## rhombohedral ordered InSe$_{0.5}$S$_{0.5}$ (R3m)
r2SCAN with spin–orbit coupling results
remark: The undoped crystal's own electrons and holes change the coefficient by 10 μV/K or more up to 10¹⁸ per cm³ at 300 K, up to 10¹⁹ at 600 K and up to 10²⁰ at 900 K, and the second set's often at heavier doping and lower temperature too. Those values, of which some even have their sign reversed, hang on the gap, and on giving electrons and holes the same relaxation time. r2SCAN usually makes a gap too narrow. HSE06 gives these bands a gap of 0.49 eV
S$_{undoped}$(300 K): -21 μV K⁻¹
S$_{undoped}$(600 K): -41 μV K⁻¹
S$_{undoped}$(900 K): -58 μV K⁻¹

## orthorhombic Ac$_2$ClI$_2$N (Ibam)
r2SCAN+rVV10 results
hole effective mass along c: 0.90 m_0
effective mass of holes in the b direction: 1.3 m_0
hole effective mass along the a axis: 4.5 m_0

## hexagonal Tm-Zn-Ga compound TmZnGa (P6$_3$/mmc)
DFT (r2SCAN) results
remark: metallic, and in good metals electrons carry most of the heat
Pugh ratio (K/G): 1.30
speed of longitudinal sound waves: 4.43 km s⁻¹
transverse elastic wave velocity v$_t$: 2.73 km s⁻¹
v$_m$: 3.02 km s⁻¹
Debye temperature: 336 K
minimal lattice thermal conductivity (k$_{min}$): 0.77 W/m·K

## monoclinic dibismuth triselenide (C2/m), As$_{Se}$ center, site 4i at 0.17 0 0.14, in the growth that favours it most
r2SCAN+rVV10 with HSE06 band edges results
E$_{form}$ (E$_F$ at midgap): 0.87 eV

## monoclinic tantalum nickel selenide (Ta$_2$NiSe$_7$) (C2/m)
r2SCAN+rVV10 results
elastic constant C$_{44}$: 45.6 GPa
elastic constant C$_{55}$: 18.3 GPa
elastic constant C$_{66}$: 13.7 GPa
elastic constant C$_{15}$: 0.6 GPa
elastic constant C$_{25}$: -1.7 GPa
elastic constant C$_{35}$: -15.5 GPa

## monoclinic Ba$_3$FeGe$_5$O$_{14}$ (C2)
r2SCAN+U results
shortest Ge–O distance: 1.70 angstrom
shortest Fe–O distance: 2.14 angstrom
shortest Ba–O distance: 2.58 angstrom

## triclinic lanthanum cobalt nitride (LaCoN$_3$) (P-1)
DFT (r2SCAN) results
ΔE$_f$: -0.6 eV atom⁻¹

## CaI2 on PtTe2
r2SCAN+rVV10 with HSE06 band edges results
remark: this method failed a lab check: barrier for holes
valence band discontinuity ΔE$_v$ (positive if higher in PtTe$_2$): 2.56 eV

## orthorhombic Er-Ni-Al compound ErNiAl$_4$ (Cmcm)
DFT (r2SCAN) results
room-temperature resistivity: 18 μΩ-cm

## orthorhombic Ru-Rh-Pt compound RuRh$_6$Pt$_5$ (Immm)
DFT (r2SCAN) results
N_4d(E$_F$) of Ru in states/(eV·Ru atom): 1.59
N_4d(E$_F$) of Rh in states/(eV·Rh atom): 1.52
N_5d(E$_F$) of Pt in states/(eV·Pt atom): 1.12

## monoclinic lead titanium oxide (PbTi$_3$O$_7$) (P2$_1$/m), at 300 K
DFT (r2SCAN) results
median mean free path (MFP) of heat-conducting phonons: 5.8 nm
median group speed of heat-conducting phonon modes: 2.3 km s⁻¹
median relaxation time of heat-carrying phonons: 3.5 ps

## monoclinic potassium cobalt palladium oxide (K$_2$Co$_2$PdO$_6$) (C2/m)
r2SCAN+U results
effective mass of holes in the b direction: 3.2 m_0
hole effective mass along the a axis: 3.2 m_0
hole effective mass perpendicular to the ab plane: 4.7 m_0